Computed values

tetragonal strontium thioaluminate (SrAl2S4) (I422, No. 97), under biaxial strain of -0.8% in the (110) plane | HSE06 (remark: without LO-TO splitting) | top zone-centre optical mode: 526 1/cm
BaVNiP2 (I-4m2) | PBEsol+SOC | electronic density of states near the Fermi level (within about 0.2 eV): 0.450 states/eV per atom | maximum spin magnetic moment on a single atom: 0.930 μ_B | largest absolute orbital contribution to an atom's magnetic moment: 0.005 μ_B